* CaH2O2 (space group P-3m1), ultrathin sheet, 1 monolayer: MACE-MPA-0+D3(BJ) (machine-learned potential) cleavage energy 0.4 J m⁻²
* 3R-tungsten disulphide (space group R3m), ultrathin sheet, 2-layer slab: SevenNet-0+D3(BJ) (machine-learned potential) cleavage energy 0.5 J m⁻²
* Sn2Hf2S3Se5 (space group Cm), ultrathin sheet, 2-layer slab: PBE+D3(BJ) cleavage energy 0.4 J m⁻²
* HfSSe (space group C2/m), sheet, 3 layers: MACE-MPA-0+D3(BJ) (machine-learned potential) cleavage energy 0.4 J m⁻²
* ZnPbSeTe (space group R3m), ultrathin sheet, 4-layer slab: PBE+D3(BJ) cleavage energy 0.3 J m⁻²
* ZnPS3 (space group C2/m), ultrathin sheet, 3-layer slab: PET-OMat-S+D3(BJ) (machine-learned potential) cleavage energy 0.3 J m⁻²
* SnGeSSe (space group Pmc21), ultrathin sheet, 1 monolayer: rev-vdW-DF2 (remark: doubtful) cleavage energy 0.5 J m⁻²
* SnHfS4 (space group C2/m), ultrathin sheet, 2-layer slab: PBE+D3(BJ) cleavage energy 0.4 J m⁻²